First-principles data

With r2SCAN+rVV10, we obtain for cubic silicon(100) grown on cubic nickel oxide (100) a work of separation of 1.63 J/m², a shortest distance across of 1.73 Å and an interface dipole of 1.22 eV.
Calculations on rhombohedral Ti8C5(0001) grown on cubic KHgF3(100) with r2SCAN+rVV10 (remark: this method failed a lab check: work of separation) yield a work of separation of 5.97 J/m².
With r2SCAN+rVV10, we obtain for Fd-3m NdPt2(100) on I-42m Cu2ZnGeS4(001) (remark: this method failed a lab check: work of separation) a work of separation of 2.05 J/m².
With r2SCAN+rVV10, we obtain for P63/mmc Co(0001) on P-6m2 WC(11-20) a work of separation of 4.51 J/m², a shortest distance across of 1.90 Å and a contact potential of 0.242 eV.
Calculations on hexagonal titanium(10-10) grown on trigonal tin disulfide (0001) with r2SCAN+rVV10 (remark: this method failed a lab check: work of separation) yield a work of separation of 4.36 J/m².
With r2SCAN+rVV10, we obtain for trigonal tin diselenide (0001) grown on tetragonal copper zinc germanium selenide (101) a work of separation of 0.27 J/m², a shortest distance across of 2.35 Å and an interface dipole of 0.18 eV.
Calculations on cubic vanadium(110) grown on cubic FeNi3(100) with r2SCAN+rVV10 yield a work of separation of 5.99 J/m², a shortest distance across of 2.43 Å and a contact potential of 0.18 eV.
Calculations on tetragonal tin dioxide (100) grown on trigonal CaZn2P2(10-11) with r2SCAN+rVV10 yield a work of separation of 0.77 J/m², a shortest distance across of 2.10 Å and an interface dipole of 1.74 eV.
With r2SCAN+rVV10, we obtain for tetragonal silver indium sulfide (110) grown on monoclinic lead sesquioxide (10-1) a work of separation of 0.88 J/m², a shortest distance across of 1.61 Å and an interface dipole of 0.22 eV.
Calculations on tetragonal hafnium oxide (100) grown on cubic Bi12GeO20(110) with r2SCAN+rVV10 yield a work of separation of 1.50 J/m², a shortest distance across of 2.08 Å and an interface dipole of 0.349 eV.
Calculations on cubic indium antimonide (110) grown on orthorhombic BaB2Se6(001) with r2SCAN+rVV10 yield a work of separation of 0.283 J/m², a shortest distance across of 2.73 Å and an interface dipole of -0.454 eV.
With r2SCAN+rVV10, we obtain for orthorhombic copper monotelluride (001) grown on orthorhombic antimony selenide (101) (remark: this method failed a lab check: work of separation) a work of separation of 0.22 J/m².
Calculations on cubic cadmium sulfide (111)A grown on tetragonal AgYTe2(101) with r2SCAN+rVV10 yield a work of separation of 0.86 J/m², a shortest distance across of 2.52 Å and an interface dipole of -0.34 eV.
With r2SCAN+rVV10, we obtain for cubic ScPt(110) grown on titanium dioxide (110) (P42/mnm) (remark: this method failed a lab check: work of separation) a work of separation of 1.89 J/m².
With r2SCAN+rVV10, we obtain for cubic potassium chloride (110) grown on tetragonal InGaSb2(100) [zincblende (110)], lattice match 4 a work of separation of 0.529 J/m², a shortest distance across of 2.75 Å and an interface dipole of -1.57 eV.
With r2SCAN+rVV10, we obtain for I41/a CaWO4(001) on 4H SiC(11-20) a work of separation of 2.27 J/m², a shortest distance across of 1.68 Å and an interface dipole of -0.71 eV.
With r2SCAN+rVV10, we obtain for cubic LaMg(100) grown on tetragonal yttrium tetraboride (110) a work of separation of 3.72 J/m², a shortest distance across of 2.69 Å and a contact potential of -2.35 eV.
With r2SCAN+rVV10, we obtain for P63/mmc Zr2InN(0001) on Cmcm YGe(111) a work of separation of 2.99 J/m², a shortest distance across of 2.69 Å and a contact potential of 0.798 eV.
Calculations on tungsten(110) (Im-3m) grown on tin selenide (010) (Cmcm) with r2SCAN+rVV10 (remark: this method failed a lab check: work of separation) yield a work of separation of 2.01 J/m².
Calculations on orthorhombic barium zinc fluoride (010) grown on cubic beryllium sulfide (110) with r2SCAN+rVV10 yield a work of separation of 0.426 J/m², a shortest distance across of 1.55 Å and an interface dipole of -1.46 eV.
With r2SCAN+rVV10, we obtain for cubic sodium selenide (110) grown on cubic cadmium telluride (110) a work of separation of 0.776 J/m², a shortest distance across of 2.71 Å and an interface dipole of -1.36 eV.
With r2SCAN+rVV10, we obtain for tin selenide (100) (Pnma) grown on cubic germanium telluride (110) a work of separation of 0.38 J/m², a shortest distance across of 3.30 Å and an interface dipole of -0.12 eV.
With r2SCAN+rVV10, we obtain for tetragonal NbPd3(001) grown on tetragonal AlGaAs2(001) [zincblende (100)] (remark: this method failed a lab check: work of separation) a work of separation of 2.67 J/m².
Calculations on a bismuth(0001) coating on Mo-ended trimolybdenum silicide (110) (A15 type) with r2SCAN+rVV10 yield a work of separation of 2.97 J/m², a contact angle of 0 degrees and a spacing of 1.18 Å.